Computed values

Zr$_2$BCl$_2$ (R-3m, no. 166) by r2SCAN+rVV10 → wavelength at the reflectance minimum 480 nm, reflectance at the local minimum of the reflection spectrum 18 %
GaCd$_2$AgSe$_4$ (I-42m, no. 121), nitrogen substituting for selenium, Δμ at the growth limit of lowest defect ΔH$_f$ by r2SCAN+rVV10 with HSE06 band edges (remark: further charges may be stable) → midgap formation energy 3.29 eV
ZnMg$_3$O$_4$ (P-43m, no. 215), magnesium self-interstitial, Δμ at the growth limit of lowest defect ΔH$_f$ by r2SCAN with HSE06 band edges (remark: further charges may be stable) → midgap formation energy 2.21 eV
C$_7$H$_7$NO$_4$Se (P2$_1$2$_1$2$_1$, no. 19) by r2SCAN+rVV10 → distance to the convex hull 258 meV per atom, cohesive energy E$_c$ 4.84 eV per atom, mass per unit volume 2.09 g cm⁻³
Al$_7$Mg (Fm-3m, no. 225) by DFT (LDA) → formation energy from the elements 0.01 eV per atom
ThB6 (Pm-3m) by DFT-r2SCAN → avg. Bader charge (Th) 2.06 e, avg. Bader charge (B) -0.34 e
AlPt$_2$Mg (P4/mmm, no. 123) by PET-OMat-S (machine-learned potential) → arithmetic mean of the Voigt and Reuss shear moduli 61.66 GPa, modulus of elasticity (Hill average) 161.7 GPa, C$_{11}$ 226.0 GPa, C$_{12}$ 83.70 GPa, C$_{13}$ 116.3 GPa, C$_{33}$ 198.1 GPa
chalcopyrite GaAgTe$_2$, promethium substituting for silver by r2SCAN+rVV10 with HSE06 band edges (remark: further charges may be stable) → zero-phonon line energy E$_{ZPL}$ for capture of a hole by the defect with charge 0 0.63 eV, mean phonon energy ħω for hole capture at q = 0 11 meV
GaPd$_2$MgSr (I-4m2, no. 119) by DFT-PBEsol → near-Fermi-level density of states (DOS, window half-width ≈ 0.4 eV) 0.451 states/eV per atom
Cu$_2$PdSc$_2$ (I4/mmm, no. 139) by DFT-r2SCAN → formation energy from the elements -0.52 eV per atom
Sn$_4$Ni$_2$Sc$_3$ (C2/m, no. 12) by DFT-r2SCAN → N_3d(E$_F$) of Sc in states/(eV·Sc atom) 0.69, N_3d(E$_F$) of Ni in states/(eV·Ni atom) 0.63, N_5s(E$_F$) of Sn in states/(eV·Sn atom) 0.016, N_5p(E$_F$) of Sn in states/(eV·Sn atom) 0.24
MgAu3 (Cmcm) by DFT-r2SCAN → reflectivity (450 nm) 59 %, reflectivity (550 nm) 79 %, reflectivity (633 nm) 85 %, reflectivity (650 nm) 85 %